Simulation summary

[PBEsol] CdZnGe2As4 (I-4, tetragonal): unit cell volume = 379.9 Å³, number of atoms in the cell = 16
[PBEsol] Hf4Ta5C6 (Cm, monoclinic): unit cell volume = 398.1 Å³, number of formula units Z = 2, volume per atom = 13.27 Å³
[r2SCAN] ThPtAl3 (I4mm, tetragonal): volume of the unit cell = 196.9 Å³, number of atoms in the cell = 10, volume per atom = 19.69 Å³
[r2SCAN] K2YScO4 (P2/c, monoclinic): unit cell volume = 237.3 Å³, number of formula units Z = 2